First-principles data

| Formula | Symmetry | System | Method | Remark | Electronic specific heat coefficient Cel/T [mJ/(mol K²)] |
|---|---|---|---|---|---|
| Fe4 Si3 Ti1 | P4/mmm, #123 | -2% biaxial strain in the (001) plane | PBEsol+DMFT | - | 5.408 |
| Au2 Pd1 Y4 Zn1 | R-3m, #166 | +1% uniaxial strain along [11-20] | PBEsol+DMFT | - | 9.664 |
| Ca2 Rh2 Zn1 | Immm, #71 | - | PBEsol+DMFT | - | 4.875 |
| Mo1 Ni2 Pt2 | C2/m, #12 | - | PBEsol+DMFT | - | 11.700 |
| Nb2W5 | R-3m | (0001) surface, 6.4 Å film | PBEsol+DMFT | - | 18.137 |
| Cu1 In2 O4 | I4/mmm, #139 | - | PBEsol+DMFT | - | 14.588 |
| Nb1 Ta1 W6 | P4/mmm, #123 | +2% biaxial strain in the (001) plane | PBEsol+DMFT | doubtful: the k-mesh, or the interpolation on it, may be too coarse | 6.528 |
| C2 N1 Ti3 | Immm, #71 | - | PBEsol+DMFT | - | 3.888 |
| Co4 Pt1 Sc5 | P4/mmm, #123 | - | PBEsol+DMFT | - | 29.05 |
| TaRu | P4/mmm | -0.5% biaxial strain in the (100) plane | PBEsol+DMFT | - | 4.972 |
| La1 Ni1 Sb1 | P63/mmc, #194 | +3.6% biaxial strain in the (10-10) plane, other dimensions held | PBEsol+DMFT | - | 4.101 |
| As1 Fe1 Pd1 | P4/nmm, #129 | - | PBEsol+DMFT | - | 76.71 |
| Cr3Si-type Mo3Sn | - | - | PBEsol+DMFT | - | 6.380 |
| NbMoW6 | Pmmm | - | PBEsol+DMFT | doubtful: the k-mesh, or the interpolation on it, may be too coarse | 8.760 |
| Nb3 Tl1 | Pm-3n, #223 | - | PBEsol+DMFT | - | 16.932 |
| Cu2 Fe4 Ta1 Ti5 | I4/mmm, #139 | - | PBEsol+DMFT | - | 28.37 |